Simulation summary

PBEsol predicts that magnesium antimonide in P-3m1, trigonal (ε_[0001] = -0.8%, uniaxial) has a lowest optical phonon frequency at Γ (imaginary shown as negative) of 75.41 cm^-1. PET-OMAD-S (machine-learned potential) predicts that Ga2PdLi in Fm-3m, cubic (in the unit cell of LiPdAl2) has a lowest optical phonon frequency at Γ (imaginary shown as negative) of 151.3 cm^-1. MACE-MPA-0 (machine-learned potential) gives LiGa in Fd-3m (-1% biaxial strain in the (001) plane) a lowest optical phonon frequency at Γ (imaginary shown as negative) of 151.3 cm^-1. PBEsol predicts that antifluorite Li2Te in Fm-3m has a lowest optical phonon frequency at Γ (imaginary shown as negative) of 260.8 cm^-1, an average lattice thermal conductivity at 300 K of 8.534 W/mK and an average lattice thermal conductivity of the isotopically pure crystal at 300 K of 9.253 W/mK. PBEsol predicts that Mg2CaLi in P4/mmm, tetragonal ((001) plane strained biaxially by +2.4%) has a lowest optical phonon frequency at Γ (imaginary shown as negative) of 157.3 cm^-1. PBEsol predicts that 2H-NbLiS2 in P63/mmc, hexagonal (under 12 GPa pressure) has a lowest optical phonon frequency at Γ (imaginary shown as negative) of 84.76 cm^-1, an average lattice thermal conductivity at 300 K of 24.82 W/mK, a κL (⊥ c, 300 K) of 29.95 W/mK, a κph ∥ c at 300 K of 14.57 W/mK and an average lattice thermal conductivity of the isotopically pure crystal at 300 K of 25.57 W/mK. PET-MAD-S 1.6 (machine-learned potential) predicts that MoNbN2 in Imm2, orthorhombic has a lowest optical phonon frequency at Γ (imaginary shown as negative) of 197.7 cm^-1. PBEsol gives rock salt cesium fluoride in Fm-3m, cubic ((001) plane strained biaxially by -2%) a lowest optical phonon frequency at Γ (imaginary shown as negative) of 100.5 cm^-1. PBEsol predicts that osmium diantimonide in Pnnm, orthorhombic has a lowest optical phonon frequency at Γ (imaginary shown as negative) of 92.90 cm^-1, an average lattice thermal conductivity at 300 K of 24.89 W/mK and an average lattice thermal conductivity of the isotopically pure crystal at 300 K of 25.53 W/mK. LDA gives gamma-TiAl in P4/mmm (at 8 GPa) a lowest optical phonon frequency at Γ (imaginary shown as negative) of 295.9 cm^-1. SevenNet-0 (machine-learned potential) predicts that CoRuV4 in P4/mmm has a lowest optical phonon frequency at Γ (imaginary shown as negative) of 26.83 cm^-1. r2SCAN gives TiTaN2 in P-3m1 a lowest optical phonon frequency at Γ (imaginary shown as negative) of 190.0 cm^-1.